r2SCAN meta-GGA gives the zinc beryllium telluride ZnBeTe2 (Cm) a powder SHG coefficient of 20.9 pm/V, a largest nonlinear optical coefficient d with fundamental and second harmonic polarised in the same direction of 30.4 pm/V and a Miller coefficient of 0.081 pm/V. r2SCAN meta-GGA predicts that the lanthanum yttrium vanadium oxide LaY3V4O16 (C222) has a powder SHG coefficient of 0.23 pm/V, a largest nonlinear optical coefficient d with fundamental and second harmonic polarised in the same direction of 0.32 pm/V and a Miller coefficient of 0.009 pm/V. r2SCAN meta-GGA predicts that LiCdPO4 (Pna2_1) has a powder SHG coefficient of 0.06 pm/V, a largest nonlinear optical coefficient d with fundamental and second harmonic polarised in the same direction of 0.09 pm/V and a Miller coefficient of 0.009 pm/V. r2SCAN meta-GGA predicts that C8H20BNaO4 (P2_12_12) has a powder SHG coefficient of 0.22 pm/V, a largest nonlinear optical coefficient d with fundamental and second harmonic polarised in the same direction of 0.29 pm/V and a Miller coefficient of 0.153 pm/V. r2SCAN meta-GGA gives the calcium silver scandium fluoride CaAgScF6 (P4_2nm) a powder SHG coefficient of 0.45 pm/V, a largest nonlinear optical coefficient d with fundamental and second harmonic polarised in the same direction of 0.54 pm/V and a Miller coefficient of 0.203 pm/V. r2SCAN meta-GGA predicts that Li2Ga2GeS6 (Fdd2) has a powder SHG coefficient of 6.12 pm/V, a largest nonlinear optical coefficient d with fundamental and second harmonic polarised in the same direction of 10.4 pm/V and a Miller coefficient of 0.126 pm/V. r2SCAN meta-GGA gives Zn2GeSiN4 (P2_1) a powder SHG coefficient of 2.23 pm/V, a largest nonlinear optical coefficient d with fundamental and second harmonic polarised in the same direction of 3.80 pm/V and a Miller coefficient of 0.032 pm/V. r2SCAN meta-GGA gives the magnesium zinc telluride Mg3ZnTe4 (P-43m) a powder SHG coefficient of 13.4 pm/V, a largest nonlinear optical coefficient d with fundamental and second harmonic polarised in the same direction of 18.3 pm/V, an index of refraction of 2.36 and a Miller coefficient of 0.140 pm/V. r2SCAN meta-GGA predicts that the thallium tantalum selenide Tl3TaSe4 (I-43m) has a powder SHG coefficient of 11.1 pm/V, a largest nonlinear optical coefficient d with fundamental and second harmonic polarised in the same direction of 15.2 pm/V, an index of refraction of 2.69 and a Miller coefficient of 0.046 pm/V. r2SCAN meta-GGA gives Ba2InAsS5 (Cmc2_1) a powder SHG coefficient of 6.57 pm/V, a largest nonlinear optical coefficient d with fundamental and second harmonic polarised in the same direction of 10.0 pm/V and a Miller coefficient of 0.038 pm/V. r2SCAN meta-GGA gives Mg2VO3(PO4) (Cm) a powder SHG coefficient of 4.77 pm/V, a largest nonlinear optical coefficient d with fundamental and second harmonic polarised in the same direction of 10.6 pm/V and a Miller coefficient of 0.399 pm/V. r2SCAN meta-GGA gives Al9Si2O16(BO3) (Cm) a powder SHG coefficient of 0.14 pm/V, a largest nonlinear optical coefficient d with fundamental and second harmonic polarised in the same direction of 0.21 pm/V and a Miller coefficient of 0.030 pm/V. r2SCAN meta-GGA gives GeS2 (I-42d) a powder SHG coefficient of 18.3 pm/V, a largest nonlinear optical coefficient d with fundamental and second harmonic polarised in the same direction of 25.0 pm/V and a Miller coefficient of 0.228 pm/V. r2SCAN meta-GGA gives Y3WO6(BO3) (P6_3) a powder SHG coefficient of 0.49 pm/V, a largest nonlinear optical coefficient d with fundamental and second harmonic polarised in the same direction of 1.18 pm/V and a Miller coefficient of 0.017 pm/V. r2SCAN meta-GGA predicts that BiAl(BO3)2 (C2) has a powder SHG coefficient of 2.22 pm/V, a largest nonlinear optical coefficient d with fundamental and second harmonic polarised in the same direction of 3.33 pm/V and a Miller coefficient of 0.289 pm/V. r2SCAN meta-GGA gives boehmite (AlO(OH)) (Cmc2_1) a powder SHG coefficient of 0.65 pm/V, a largest nonlinear optical coefficient d with fundamental and second harmonic polarised in the same direction of 1.15 pm/V and a Miller coefficient of 0.123 pm/V.